TaN(10-11) (P-62m) on a BaSrTi2O6(100) [perovskite (110)] substrate by r²SCAN+rVV10 with HSE06 band edges (remark: this method failed a lab check: a barrier's change between two metals on one substrate) => ΦBn 0.03 eV, ΦBp 3.28 eV
R32 Ni3S2(21-31) on R-3 Te4O9(0001) by r²SCAN+rVV10 with HSE06 band edges (remark: this method failed a lab check: a barrier's change between two metals on one substrate) => ΦBn 1.37 eV, ΦBp 2.25 eV
Nb3Au(111) on an AgCu2PS4(010) substrate by r²SCAN+rVV10 with HSE06 band edges (remark: this method failed a lab check: a barrier's change between two metals on one substrate) => ΦBn 1.75 eV, ΦBp 0.747 eV
Nb3Sb–CdSe(000-1) interface by r²SCAN with HSE06 band edges (remark: this method failed its lab check) => ΦBn 0.07 eV, ΦBp 1.35 eV
Mo3B2(110) on a HfS2(0001) substrate by r²SCAN+rVV10 with HSE06 band edges (remark: this method failed a lab check: a barrier's change between two metals on one substrate) => ΦBn 0.22 eV, ΦBp 1.63 eV
Pt2Si–CdZnTe2(001) interface by r²SCAN with HSE06 band edges (remark: this method failed a lab check: a barrier's change between two contacts on one III–V crystal; this method failed a lab check: a barrier's change between two nitrides or other such compounds on Si or Ge) => ΦBn 0.81 eV, ΦBp 0.67 eV
monolayer MoSi2N4 on a Cr(100) electrode by r²SCAN+rVV10 with HSE06 band edges (remark: this method failed a lab check: a barrier's change between two contacts, against spectra) => ΦBn -0.00979 eV, ΦBp 2.39 eV
Mo–Ge(001) interface by r²SCAN with HSE06 band edges => ΦBn 0.56 eV, ΦBp 0.09 eV
Tm–β-Ga2O3(100) interface by r²SCAN with HSE06 band edges (remark: this method failed its lab check; 4f levels left out) => ΦBn -0.12 eV, ΦBp 4.31 eV
P4/nmm ZrSiSe(001) on P63/mmc YCuO2(10-10) by r²SCAN+rVV10 with HSE06 band edges (remark: this method failed a lab check: a barrier's change between two metals on one substrate) => ΦBn 1.87 eV, ΦBp 2.06 eV
NbAu2(11-20) on a MoO3(100) substrate by r²SCAN+rVV10 with HSE06 band edges (remark: this method failed a lab check: a barrier's change between two metals on one substrate) => ΦBn 0.24 eV, ΦBp 2.96 eV
monolayer InSe on a TaC(100) electrode by r²SCAN+rVV10 with HSE06 band edges (remark: this method failed a lab check: a barrier's change between two contacts, against spectra) => ΦBn 0.004 eV, ΦBp 2.408 eV
NiAl(110) in contact with KCl(001) by r²SCAN+rVV10 with HSE06 band edges => ΦBn 3.89 eV
Ho(10-10) on a MgGeN2(010) substrate by r²SCAN+rVV10 with HSE06 band edges (remark: this method failed a lab check: a barrier's change between two metals on one substrate; 4f levels left out) => ΦBn 1.16 eV, ΦBp 3.01 eV
CaSi on Si(001), with segregated Li by r²SCAN with HSE06 band edges (remark: this method failed its lab check) => ΦBn 0.58 eV, ΦBp 0.54 eV
Ta–BeTe(001) interface by r²SCAN with HSE06 band edges (remark: this method failed a lab check: a barrier's change between two contacts on one III–V crystal; this method failed a lab check: a barrier's change between two nitrides or other such compounds on Si or Ge) => ΦBn 2.22 eV, ΦBp 0.19 eV
monolayer SnS on a Nb2CS2 electrode by r²SCAN+rVV10 with HSE06 band edges (remark: this method failed a lab check: a barrier's change between two contacts, against spectra) => ΦBn 1.863 eV, ΦBp 0.275 eV
SrHg(100) on a LaSF(001) substrate by r²SCAN+rVV10 with HSE06 band edges (remark: this method failed a lab check: a barrier's change between two metals on one substrate) => ΦBn -0.45 eV, ΦBp 2.80 eV
monolayer SnS on an Al(100) electrode by r²SCAN+rVV10 with HSE06 band edges (remark: this method failed a lab check: a barrier's change between two contacts, against spectra) => ΦBn 0.954 eV, ΦBp 1.184 eV
Ta4AlC3(0001) on a GaP(100) substrate, lattice match 2 by r²SCAN+rVV10 with HSE06 band edges (remark: this method failed a lab check: a barrier's change between two metals on one substrate) => ΦBn 1.50 eV, ΦBp 0.713 eV
V3Rh on GaN(10-10) by r²SCAN with HSE06 band edges (remark: this method failed its lab check) => ΦBn 0.64 eV, ΦBp 2.51 eV
Pr(0001) on a CaF2(111) substrate by r²SCAN+rVV10 with HSE06 band edges (remark: this method failed a lab check: a barrier's change between two metals on one substrate; 4f levels left out) => ΦBn 1.78 eV, ΦBp 7.71 eV
ScPt on AlN(10-10) by r²SCAN with HSE06 band edges (remark: this method failed its lab check) => ΦBn 2.28 eV, ΦBp 3.33 eV
P6/mmm MgB2(10-10) on P-1 Mg2V2O7(001) by r²SCAN+rVV10 with HSE06 band edges (remark: this method failed a lab check: a barrier's change between two metals on one substrate) => ΦBn 0.397 eV, ΦBp 3.83 eV